Simulation summary

Formula; Symmetry; Case; Theory; Result
Ba2Ag2HfSe5; C2/m; free carriers (electrons); HSE06 with spin–orbit coupling; "highest power factor over relaxation time (300 K) 5.6 ×10¹⁰ W/(m K² s); highest power factor over relaxation time (600 K) 14 ×10¹⁰ W/(m K² s); highest power factor over relaxation time (900 K) 22 ×10¹⁰ W/(m K² s)"
BeNb3O6; Cmc2_1; -; r²SCAN; volume 11.2 Å³ per atom
C15H13N3O5SZn; P-1; -; r2SCAN+rVV10; "electrons per atom (filled shells, C 2p) 2.8; band centre from the valence band top (filled shells, C 2p) -4.91 eV; electrons per atom (filled shells, O 2p) 5.0; band centre from the valence band top (filled shells, O 2p) -2.83 eV; electrons per atom (filled shells, S 3p) 1.2; band centre from the valence band top (filled shells, S 3p) -5.99 eV"
MoTeSe on PtSeTe; -; -; r2SCAN+rVV10; "binding energy 16.07 meV/Å²; spacing 3.678 Å; interface dipole 0.114 eV"